DFT results

formula & symmetry & method & result \\
\hline
InMg & P4/mmm & AM05 & cell volume 45.49 Å³; number of atoms in the cell 2; volume per atom 22.74 Å³ \\
gallium mononitride & P4$_{2}$/mnm & r²SCAN & volume of the conventional unit cell (8 atoms) 95.16 Å³; volume per atom 11.89 Å³ \\
PbSi2Ge3 & I-4m2 & DFT-LDA & unit cell volume 288.6 Å³; number of atoms in the cell 12 \\
Ga$_{2}$LaO$_{6}$Y & P4/mmm & MACE-MPA-0 (machine-learned potential) & cell volume V (10 atoms) 116.6 Å³ \\